Computed values

Formula & Space group & Case & Theory & Remark & Result \\
\hline
KScTeS & C2/m & - & DFT-PBEsol & doubtful: the cells may differ in a second way, such as a distortion that only some of them made, so their differences needn't come from the stated change & G$_{Hill}$ 16.23 GPa; polycrystalline Young's modulus (Hill) 42.08 GPa \\
Ca3W2N6 & I4/mmm & - & DFT-PBEsol & - & lowest ω$_{opt}$(Γ) (< 0 if imaginary) 70.00 cm⁻¹ \\
C$_8$H$_6$O$_2$ & P2$_1$/c, no. 14 & - & PBEsol+D3(BJ) & - & computed bandgap 2.8 eV \\
CrTi3S8 & R-3m & - & DFT-HSE06 & - & computed bandgap 0.0 eV \\
CaAgCrF$_6$ & P$\bar{3}$1c, no. 163 & - & r2SCAN+U & - & magnetization M 0.3 μ_B/atom \\
SrCuF4 & Cmc21 & - & DFT-r2SCAN & - & B/G ratio 2.81; longitudinal speed of sound 4.84 km s⁻¹; transverse elastic wave velocity v$_t$ 2.38 km s⁻¹; Debye sound velocity v$_D$ 2.67 km s⁻¹; Debye temperature θ$_D$ 333 K; amorphous limit of the lattice thermal conductivity 0.94 W m⁻¹ K⁻¹ \\
Sr$_6$RhPt & P$\bar{3}$1c, no. 163 & wavelength: 633, thickness: 10 & DFT-r2SCAN & - & lowest plasma energy ħω_p over all polarisations 1.90 eV; ratio of the second-largest to the largest principal plasma energy 0.87; 633 nm reflectivity 57 %; LSPR quality factor −ε′/ε″ (λ = 633 nm) 0.63; L* 77; a* (redness/greenness) 4 \\
Cd2Zn4S2Te3Se & Cm & - & DFT-r2SCAN & - & hole conductivity effective mass (directional harmonic mean) 0.262 m_0; CdZn$_2$STe$_2$–CdZn$_2$SSe$_2$ mixing energy (P3m1 endmembers as reference) 5.625 meV/atom \\